Calculated properties

Ca2YBiO6 (R3) by r2SCAN meta-GGA -> stiffness coefficient c11 231 GPa, stiffness coefficient c12 106 GPa, stiffness coefficient c13 85.7 GPa, stiffness coefficient c33 165 GPa, stiffness coefficient c44 68.8 GPa, stiffness coefficient c14 -1.9 GPa
orthorhombic Au2(SeO3)2(SeO4) (Cmc21) by r²SCAN+rVV10 -> in-plane effective electron mass m*_e,∥ 0.39 m_0, electron DOS mass m_de 0.83 m_0, effective density of states in the conduction band at room temperature 1.9e+19 cm^-3, energy of the next conduction band above the lowest one 0.21 eV, hole effective mass 3.3 m_0, in-plane hole mass 2.3 m_0
Mg5Pd10Si16 (F-43m) by r2SCAN meta-GGA -> number of electrons in occupied 4d states per Pd atom 9.3, palladium 4d band centre (filled states only, Fermi level at zero) -4.74 eV, number of electrons in occupied 3p states per Si atom 2.9, silicon 3p band centre (filled states only, Fermi level at zero) -4.79 eV
tetragonal W3Li2 (I4/mmm) by MACE-MPA-0 (machine-learned potential) -> highest Γ-point phonon frequency of the simulation cell 310.4 cm^-1
tetragonal MgIn15Sn4 (P4/mmm) by r2SCAN meta-GGA -> ε′(633 nm) -41, ε_2 at 633 nm 19
TiNb2CrN4 (R3m) by r2SCAN meta-GGA -> mean density of states in a window of roughly ±0.2 eV centred on E_F 0.418 states/eV per atom, spin polarisation near the Fermi level 0.86 %, maximum local spin moment 2.504 μ_B
tetragonal Cu2Au5Ga (I4/mmm) by r2SCAN meta-GGA -> density of states at the Fermi level with spin-orbit coupling 0.32 per eV per atom
trigonal ordered Hf0.8Zr0.2S1.6Te0.4 (P3m1), neutral S vacancy (V(S)) (site 4 of 8), 45-atom cell by HSE06+D3(BJ) -> mean density of states in a window of roughly ±0.4 eV centred on E_F 0.262 states/eV per atom
orthorhombic YFeNi4 (Cmmm) by r2SCAN meta-GGA -> number of electrons in occupied 4d states per Y atom 2.3, yttrium 4d band centre (filled states only, Fermi level at zero) -2.76 eV, number of electrons in occupied 3d states per Fe atom 6.6, iron 3d band centre (filled states only, Fermi level at zero) -3.37 eV, number of electrons in occupied 3d states per Ni atom 8.8, nickel 3d band centre (filled states only, Fermi level at zero) -2.08 eV
tetragonal Ba2TbNbO6 (I4/m), at 300 K by r2SCAN meta-GGA -> phonon frequency at 50% of cumulative κ_lat (grain size 100 nm) 127 cm^-1, phonon frequency at 90% of cumulative κ_lat (grain size 100 nm) 351 cm^-1
rhombohedral Ca3RhO6 (R-3) by r2SCAN meta-GGA -> shortest Rh–O bond length 1.93 Å, shortest Ca–O bond length 2.30 Å
CaSc2S4 (Pnma) by r2SCAN meta-GGA -> Ca root mean square displacement (1D RMSD) at 298 K 0.104 Å, Sc root mean square displacement (1D RMSD) at 298 K 0.085 Å, S root mean square displacement (1D RMSD) at 298 K 0.086 Å